Simulation summary

According to r2SCAN+U, Li4NiFe3O8 (Cm) has a max. atomic moment of 3.71 μ_B, a saturation magnetization of 0.00 T and an energy of the lowest non-ferromagnetic order relative to the ferromagnetic state of -242 meV per magnetic atom.
According to r2SCAN+rVV10, cubic Cs<sub>2</sub>CdPdCl<sub>6</sub> (cesium cadmium palladium chloride) (Fm-3m) has a max. atomic moment of 1.13 μ_B, a saturation magnetization of 0.00 T and an energy of the lowest non-ferromagnetic order relative to the ferromagnetic state of -117.1 meV per magnetic atom.